Calculated properties

## Au2Ag (I4/mmm)
AM05 results
cell volume V (Z = 2): 101.5 Å³